First-principles data

When RuSn2 in I4/mcm is calculated with r²SCAN, the resistivity rise at 300 K is 0.35 % per K, the resistivity at 77 K is 3.9 μΩ cm, the resistivity of 8nm wire along best of three axes at 300 K is 31 μΩ cm, the current weighted mean free path at 300 K is 6.2 nm, the Drude lifetime at 300 K is 8.2 fs and the electronic thermal conductivity by Wiedemann Franz at 300 K is 38 W/(m K).
When Ni4HoB in P6/mmm is calculated with r²SCAN, the resistivity rise at 300 K is 0.38 % per K, the resistivity at 77 K is 2.7 μΩ cm, the resistivity of 8nm wire along best of three axes at 300 K is 16 μΩ cm, the current weighted mean free path at 300 K is 9.3 nm, the Drude lifetime at 300 K is 20 fs and the electronic thermal conductivity by Wiedemann Franz at 300 K is 40 W/(m K).